[PET-OMAD-S (machine-learned potential)] Sr2CdO3 (space group P-3m1): entropy at 298.15 K = 166.32 J/(mol K)
[r2SCAN+rVV10] amorphous TiO2-SiO2-Nb2O5 (molar ratio 41.7:39.3:19) (remark: a learned potential made the glass): S_vib at T = 300 K = 2.08 k_B per atom, zero-point vibrational energy = 83.2 meV per atom
[DFT (r2SCAN)] perovskite LaPdO3: E above hull = 41 meV per atom, energy of cohesion = 5.46 eV per atom, density of states at the Fermi energy = 0.33 per eV per atom, unrenormalized Sommerfeld coefficient γ0 = 3.95 mJ/(mol K²), density ρ = 7.49 g/cm^3
[DFT (r2SCAN)] La4Ag2O (space group I4/mmm): E above hull = 49 meV per atom, energy of cohesion = 4.45 eV per atom, density of states at the Fermi energy = 0.81 per eV per atom, unrenormalized Sommerfeld coefficient γ0 = 13.37 mJ/(mol K²), density ρ = 6.78 g/cm^3
[r2SCAN+rVV10] amorphous Ge50As17Se24S9 (remark: a learned potential made the glass): S_vib at T = 300 K = 4.47 k_B per atom, zero-point vibrational energy = 29.7 meV per atom
[DFT (r2SCAN)] MoPt9Zn2 (space group P4/mmm): E above hull = 0.0 meV per atom, energy of cohesion = 5.35 eV per atom, density of states at the Fermi energy = 0.69 per eV per atom, unrenormalized Sommerfeld coefficient γ0 = 19.6 mJ/(mol K²), density ρ = 18.39 g/cm^3, ΔHf (incl. SOC) = -0.350 eV per atom
[DFT (r2SCAN)] Na2SnTeO6 (space group P21/c): lattice vibrational entropy at 50 K = 8 J/(mol K), lattice vibrational entropy at 100 K = 41 J/(mol K), lattice vibrational entropy at 200 K = 122 J/(mol K), lattice vibrational entropy at 298 K = 192 J/(mol K), lattice vibrational entropy at 600 K = 342 J/(mol K), lattice vibrational entropy at 1000 K = 464 J/(mol K)
[DFT (r2SCAN)] Ta5CrFe4 (space group P4/mmm): E above hull = 49 meV per atom, energy of cohesion = 6.22 eV per atom, density of states at the Fermi energy = 0.58 per eV per atom, unrenormalized Sommerfeld coefficient γ0 = 13.8 mJ/(mol K²), density ρ = 13.61 g/cm^3, ΔHf (incl. SOC) = -0.042 eV per atom
[DFT (r2SCAN)] Y3Nb3Ru10B4 (space group Amm2): E above hull = 0.0 meV per atom, energy of cohesion = 6.49 eV per atom, density of states at the Fermi energy = 0.52 per eV per atom, unrenormalized Sommerfeld coefficient γ0 = 24.6 mJ/(mol K²), density ρ = 9.38 g/cm^3
[r2SCAN, quasi-harmonic to first order, at constant pressure, with the electrons' part, if any] AlTi3N2 MAX phase: Cp(300 K) from r2SCAN = 118.8 J/(mol K)
[DFT (r2SCAN)] InAlPSb (space group P-4m2): lowest zone-center optical phonon frequency (negative if imaginary) = 49.74 cm⁻¹, direction-averaged CLTE at 300 K = 4.964 ppm/°C, average Grüneisen parameter at 300 K = 0.662, isobaric heat capacity at 300 K = 91.12 J/(mol K), entropy at 298.15 K = 128.48 J/(mol K)
[DFT (r2SCAN)] Sc2Ti2N3 (space group C2/m): E above hull = 41 meV per atom, energy of cohesion = 6.37 eV per atom, density of states at the Fermi energy = 0.38 per eV per atom, unrenormalized Sommerfeld coefficient γ0 = 6.30 mJ/(mol K²), density ρ = 4.50 g/cm^3
[r2SCAN+rVV10] indium(II) sulfide (InS) (space group R-3m): lattice vibrational entropy at 50 K = 10.8 J/(mol K), lattice vibrational entropy at 100 K = 26.2 J/(mol K), lattice vibrational entropy at 200 K = 51.4 J/(mol K), lattice vibrational entropy at 298 K = 69.0 J/(mol K), lattice vibrational entropy at 600 K = 102.4 J/(mol K), lattice vibrational entropy at 1000 K = 127.6 J/(mol K); vs expt.: InS (Pnnm): standard entropy = 67 J/(mol K) (298.15 K)
[PBEsol+DMFT] RuFe2Al3 (space group P4/mmm): electronic specific-heat coefficient γ = 30.186 mJ/(mol K²)
[DFT (r2SCAN)] ScPt9Sb2 (space group P4/mmm): E above hull = 93 meV per atom, energy of cohesion = 5.49 eV per atom, density of states at the Fermi energy = 0.42 per eV per atom, unrenormalized Sommerfeld coefficient γ0 = 11.9 mJ/(mol K²), density ρ = 17.31 g/cm^3, ΔHf (incl. SOC) = -0.434 eV per atom
[r2SCAN+rVV10] amorphous Si61B28Al11 oxide (remark: a learned potential made the glass; the cells have voids): S_vib at T = 300 K = 1.67 k_B per atom, zero-point vibrational energy = 110 meV per atom